Simulation summary

r²SCAN gives glassy Ni–Co–Si (56 at.% Ni, 29 at.% Co and 15 at.% Si) (remark: a learned potential made the glass; some cells are partly ordered) a constant-volume specific heat (harmonic approximation, 500 K) of 0.445 J g⁻¹ K⁻¹ and a constant-volume specific heat (harmonic approximation, 600 K) of 0.450 J g⁻¹ K⁻¹.

r²SCAN gives amorphous Co50Fe21Ti17Nb12 (remark: a learned potential made the glass; some cells are partly ordered) a constant-volume specific heat (harmonic approximation, 500 K) of 0.402 J g⁻¹ K⁻¹ and a constant-volume specific heat (harmonic approximation, 600 K) of 0.405 J g⁻¹ K⁻¹.

r²SCAN predicts that glassy Ni–Pt–Au–P (44 at.% Ni, 16 at.% Pt, 15 at.% Au and 25 at.% P) (remark: a learned potential made the glass) has a constant-volume specific heat (harmonic approximation, 500 K) of 0.256 J g⁻¹ K⁻¹ and a constant-volume specific heat (harmonic approximation, 600 K) of 0.259 J g⁻¹ K⁻¹.

r²SCAN gives glassy CaAlGa (atomic ratio Ca:Al:Ga = 60:30:10) (remark: a learned potential made the glass) a constant-volume specific heat (harmonic approximation, 500 K) of 0.626 J g⁻¹ K⁻¹ and a constant-volume specific heat (harmonic approximation, 600 K) of 0.629 J g⁻¹ K⁻¹.